DFT results

compound & space group & method & remark & net moment per formula unit [μB] \\
\hline
CaAc2VO6 & P21/c & r2SCAN+U & - & 0.00 \\
Sc2PS & R-3m, No. 166 & r2SCAN & - & 0.00 \\
ZnPt(CN)6 & Fm-3m & r2SCAN+rVV10 & - & 0.00 \\
BaLa2GeSe2 & Pmma, No. 51 & r2SCAN+rVV10 & - & 0.00 \\
Mo4Ru & R-3m & r2SCAN & - & 0.00 \\
GdGaO3 & R3c & PBEsol+U & another spin order may be lower & 7.0 \\
HeNiF3 & Fm-3m, No. 225 & r2SCAN+U & - & 1.0 \\
AlIBr4Cl4 & P1 & rev-vdW-DF2 & - & 0.00 \\
USi3 & Pm-3m & HSE06+D3 & in its own antiferromagnetic order & 0.00 \\
Sc2InN2 & P63/mmc & r2SCAN & - & 0.00 \\
BaZr12C9O6 & Cmcm & r2SCAN & - & 0.00 \\
Pb2MnSe2Te & P3m1, No. 156 & PBE & another spin order may be lower & 4.99 \\
Cs2LaPuSe4 & P2/m, No. 10 & r2SCAN+rVV10 & - & 5.00 \\
FeCoB2 & Pmc2_1, No. 26 & r2SCAN & other calculations of this phase find no net moment & 1.18 \\
MnFe5CoNi & Immm, No. 71 & r2SCAN & another spin order may be lower & 19.01 \\
gadolinium oxide fluoride (GdOF) & P-62m, No. 189 & r2SCAN & the magnetic order is undecided & 0.00 \\
RhAsS & P2_13, No. 198 & r2SCAN & - & 0.00 \\
Cu2CrOF4 & Cmcm & r2SCAN & another spin order may be lower & 2.0 \\
ZrTa3CrN5 & R3m, No. 160 & PBEsol & doubtful: two programs disagree under PBEsol; another spin order may be lower & 1.87 \\
Pb2Bi2NiTi3O12 & P1, No. 1 & r2SCAN+U+rVV10 & - & 0.00 \\
Ca3MgO & Pm-3m, No. 221 & r2SCAN & - & 0.00 \\
CuMoN2 & P6_3/mmc, No. 194 & WC & - & 0.00 \\
PtAl2V2Te7 & R3m, No. 160 & r2SCAN+D4 & - & 0.00 \\
YVI5 & C2/m, No. 12 & r2SCAN+U+rVV10 & the magnetic order is undecided & 0.00 \\